{"compound": "MnBF5", "space_group": "P4/n", "method": "r2SCAN+U+rVV10", "ΔHf [eV atom⁻¹]": -3.02}
{"compound": "ZnSiN2 (zinc silicon nitride)", "space_group": "R-3m", "system": "+3% [1-100] uniaxial strain, lateral dimensions fixed", "method": "PBEsol", "average nearest-neighbor distance ⟨dNN⟩ [Å]": 1.991, "shortest Si–neighbor distance in the first coordination shell [Å]": 1.917, "longest Si bond length in the first coordination shell [Å]": 1.970}
{"compound": "NiZn9Cu8S18", "space_group": "P31m", "method": "r2SCAN", "density [g/cm3]": 4.38, "formation energy with respect to competing phases [meV atom⁻¹]": 48, "cohesive energy of the solid [eV atom⁻¹]": 3.44, "DOS at the Fermi level [per eV per atom]": 0.11}
{"compound": "ThPbBr6", "space_group": "R-3", "method": "r2SCAN+rVV10", "density [g/cm3]": 5.35, "formation energy with respect to competing phases [meV atom⁻¹]": 52, "cohesive energy of the solid [eV atom⁻¹]": 3.87}
{"compound": "ordered Cs0.5Rb0.5I", "space_group": "P4/mmm", "method": "PBEsol", "bulk modulus B [GPa]": 10}
{"compound": "RbAu3Sn2", "space_group": "C2/c", "method": "r2SCAN", "ΔHf [eV atom⁻¹]": -0.24}
{"compound": "Cu3Se2", "space_group": "P-421m", "method": "r2SCAN", "energy width of the hyperbolic regime [eV]": 0.00, "C* (CIE L*C*h)": 10, "color coordinate L*": 52, "redness (a*)": 5, "CIELAB b*": -9, "lowest principal plasma energy [eV]": 2.27}
{"compound": "AlS4", "space_group": "I41/amd", "method": "r2SCAN", "ΔHf [eV atom⁻¹]": -0.36}
{"compound": "LiSr2ReO6", "space_group": "I4/m", "method": "r2SCAN", "density [g/cm3]": 6.33, "formation energy with respect to competing phases [meV atom⁻¹]": -25, "cohesive energy of the solid [eV atom⁻¹]": 5.55}
{"compound": "ReMoS3Se", "system": "free-standing 2D crystal, uniaxial ε = +0.75% along the shortest lattice translation", "method": "LDA", "remark": "doubtful", "work function Φ [eV]": 4.56}
{"compound": "CoNiSSe", "space_group": "P3m1", "system": "3 + 3 superlattice", "method": "PBE", "density [g/cm3]": 6.751, "average nearest-neighbor distance ⟨dNN⟩ [Å]": 2.391, "a-axis lattice constant [Å]": 3.517, "c-axis lattice parameter [Å]": 15.75, "average distance between Ni and its 8 nearest neighbours [Å]": 2.491, "average distance between Co and its 8 nearest neighbours [Å]": 2.450}
{"compound": "Ru4Li3O9", "space_group": "C2/m", "method": "r2SCAN", "density [g/cm3]": 5.92, "formation energy with respect to competing phases [meV atom⁻¹]": 158, "cohesive energy of the solid [eV atom⁻¹]": 4.77, "DOS at the Fermi level [per eV per atom]": 0.22}
{"compound": "zinc-blende CdTe", "space_group": "F-43m", "method": "HSE06@PBE", "calculated band gap [eV]": 1.43, "expt.": "band gap = 1.49 eV (zincblende, 298 K, direct)"}
{"compound": "MgCs2SiO4", "space_group": "I-4", "method": "HSE06, on the structure from r2SCAN, of the electrons alone, at long wavelengths", "HSE06 refractive index": 1.698, "birefringence Δn calculated with HSE06": 0.001}
{"compound": "AlGaBAs3", "space_group": "P3m1", "system": "+3% biaxial strain parallel to (11-20)", "method": "HSE03", "calculated band gap [eV]": 0.45}
{"compound": "Sn2Pt3Li", "space_group": "P6/mmm", "method": "PBEsol", "room-temperature resistivity [μΩ cm]": 8.5}
{"compound": "TcBa2O4", "space_group": "Pbam", "method": "HSE06", "ΔHf [eV atom⁻¹]": -2.19}
{"compound": "BaPoO3", "space_group": "R3c", "method": "r2SCAN", "electron band mass [m₀]": 0.76}
{"compound": "B2PSb", "space_group": "P-4m2", "system": "at a pressure of 6 GPa", "method": "rSCAN", "electron band mass [m₀]": 0.31}
{"compound": "SnMn2Li3As", "space_group": "P4mm", "method": "r2SCAN", "maximum local moment m_max [μ_B]": 4.00, "μ_0M_s [T]": 0.00, "energetic preference for ferromagnetism over the lowest-lying alternative ordering [meV per magnetic atom]": -265.1}
{"compound": "KHS (potassium hydrosulfide)", "space_group": "P21/m", "method": "HSE06", "calculated band gap [eV]": 4.52}
{"compound": "Na2Te", "space_group": "Fm-3m", "system": "+1.6% uniaxial strain along [110]", "method": "HSE06@PBE", "calculated band gap [eV]": 2.79}
{"compound": "ordered Mg0.5Cd0.5I2", "space_group": "C2/m", "system": "free-standing 2D crystal, N = 4 layers", "method": "r2SCAN+D4", "cleavage energy [J/m²]": 0.16}
{"compound": "GdMg7", "space_group": "Fm-3m", "method": "r2SCAN", "maximum local moment m_max [μ_B]": 7.77, "μ_0M_s [T]": 0.56, "absolute DOS spin polarization at EF [%]": 39, "energetic preference for ferromagnetism over the lowest-lying alternative ordering [meV per magnetic atom]": 171}